DFT results

Formula & Symmetry & Functional & Result \\
\hline
BeGa2SiN4 & I-42m & r²SCAN & cell volume 157.0 Å³; number of formula units Z 2 \\
Lu2HfO5 & Cmcm & PET-MAD-S 1.6 (machine-learned potential) & cell volume (32 atoms) 472.6 Å³; volume per atom 14.77 Å³ \\
Al$_{5}$Ag$_{3}$ & No. 123 & r²SCAN & cell volume 132.4 Å³; number of formula units Z 1 \\
CdRb$_{2}$K$_{2}$P$_{2}$ & No. 160 & r²SCAN & cell volume (hexagonal axes) 807.5 Å³; number of atoms in the cell 21 \\
ZrTiSi2 & P21/m & r²SCAN & cell volume (8 atoms) 130.3 Å³; volume per atom 16.29 Å³ \\
ZnCuO$_{2}$ & No. 156 & DFT-LDA & cell volume 44.24 Å³; number of atoms in the cell 4; volume per atom 11.06 Å³ \\
AlZnCu$_{2}$Sc$_{4}$ & No. 166 & r2SCAN+rVV10 & cell volume (hexagonal axes, Z = 3) 429.2 Å³; volume per atom 17.88 Å³ \\
BiCdKCl$_{6}$ & No. 149 & GGA-PBEsol & cell volume 279.8 Å³; number of formula units Z 1 \\
rock salt PbS & - & GAM & cell volume (Z = 4) 229.7 Å³ \\
AlCu$_{2}$ScLi$_{2}$ & No. 99 & GGA-PBE & cell volume (12 atoms) 187.8 Å³ \\
KSrVO4 & P212121 & r2SCAN+rVV10 & cell volume 423.9 Å³; number of atoms in the cell 28 \\
SmScIr$_{4}$ & F-43m, no. 216 & PET-OMat-S (machine-learned potential) & cell volume (24 atoms) 427.3 Å³ \\
VSnO$_{2}$ & No. 14 & r2SCAN+U+rVV10 & cell volume 481.6 Å³; number of atoms in the cell 32 \\
AlNi$_{2}$Sc & No. 225 & r²SCAN & cell volume 216.8 Å³; number of formula units Z 4 \\
GaFeMn$_{2}$ & No. 139 & r²SCAN & cell volume 106.0 Å³; number of formula units Z 2 \\
chalcopyrite GaCuTe$_{2}$ & No. 122 & r2SCANh & cell volume (Z = 4) 436.0 Å³ \\
Na2CdO2 & P21/c & r²SCAN & cell volume (Z = 4) 294.2 Å³ \\
Sr2LaV2O7 & P4bm & r²SCAN & cell volume 605.3 Å³; number of atoms in the cell 48 \\
Sn$_{4}$InPdY$_{2}$ & No. 123 & GGA-PBEsol & cell volume 182.3 Å³; number of atoms in the cell 8 \\
Au$_{6}$Pd$_{4}$Po$_{4}$Te$_{7}$ & No. 164 & r2SCAN+rVV10 & cell volume (Z = 1) 512.8 Å³ \\
Ag$_{2}$Li$_{2}$SeTe & No. 99 & PET-MAD-S 1.6 (machine-learned potential) & cell volume 123.5 Å³; number of formula units Z 1; volume per atom 20.59 Å³ \\
ReNbS$_{2}$Se$_{2}$ & No. 156 & r2SCAN+rVV10 & cell volume 119.8 Å³; number of atoms in the cell 6; volume per atom 19.97 Å³ \\
Ti$_{6}$CP$_{2}$ & No. 12 & r²SCAN & cell volume 253.3 Å³; number of formula units Z 2 \\
BVC$_{2}$ & No. 186 & GGA-PBEsol & cell volume 70.26 Å³; number of atoms in the cell 8 \\